Crystal	Space group	Functional	Result
MgO (magnesium oxide)	P4_2/mnm	PBE+D3(BJ)	unit cell volume 101.0 Å³; number of atoms in the cell 8; volume per atom 12.63 Å³
CdZnSe2	P3m1	PBEsol	cell volume 100.6 Å³; number of formula units Z 1; volume per atom 25.15 Å³
Ta2CAl	R-3m	r²SCAN	volume of the unit cell (hexagonal axes) 175.1 Å³; number of atoms in the cell 12
SiTeO4	Cmmm	MACE-MPA-0+D3(BJ) (machine-learned potential)	unit cell volume (12 atoms) 131.8 Å³